First-principles data

1. Be5CN2 (I-4m2): HSE06 hybrid DFT net magnetic moment μ 0.00 μB per atom
2. Hf3NbN4 (R-3m), (11-20) surface, 6.3 Å film: optPBE-vdW DOS near EF (about ±0.2 eV) 0.542 states/eV per atom
3. Zr2Pt2Ga (C2/c, No. 15): r2SCAN meta-GGA abs(CQ) for Ga 8.26 MHz, highest Ga NQR frequency 4.28 MHz
4. CuAu-type NbIr(101)/monoclinic AlGa3N4(010) [wurtzite (11-20)] interface: r2SCAN+rVV10 (remark: this method failed a lab check: work of separation) interfacial work of separation 3.00 J/m²
5. CrWF6 (R-3, No. 148): r2SCAN+U Curie temp. 25 K, mean-field transition temperature TMF 32 K, Curie–Weiss temperature -19 K, magnon energy bandwidth 6.2 meV
6. K2TlCl3 (Immm, No. 71), (100) plane strained biaxially by +1%: SevenNet-0 (machine-learned potential) strain energy Es 0.509 meV/atom, average in-plane stress (tensile positive) 0.236 GPa
7. Hf2ZrSiO8 (I-42m, No. 121): r2SCAN meta-GGA net magnetic moment μ 0.00 μB per atom
8. ordered LaGe0.5Si1.5 (Imm2, No. 44): r2SCAN meta-GGA L* value 78, CIE a* 1, b* 6, C* value in CIELAB color space 6